trigonal HfMo2O8 (hafnium molybdate) (P-3m1), conduction electrons by r2SCAN+SOC → maximum power factor per unit relaxation time (PF/τ) for Seebeck magnitudes ≥ 100 μV/K at 300 K 9.0 ×10¹⁰ W/(m K² s)
tetragonal Pt4Zr3Sb4 (I-42m), conduction electrons by r2SCAN+SOC (remark: The undoped crystal's own electrons and holes change the coefficient by 10 μV/K or more up to 10¹⁸ per cm³ at 900 K, and the second set's often at heavier doping and lower temperature too. Those values hang on the gap, and on giving electrons and holes the same relaxation time. HSE06 gives these bands a gap of 1.31 eV) → peak relaxation-time-normalized power factor at 300 K 11 ×10¹⁰ W/(m K² s), peak relaxation-time-normalized power factor at 600 K 35 ×10¹⁰ W/(m K² s), peak relaxation-time-normalized power factor at 900 K 57 ×10¹⁰ W/(m K² s)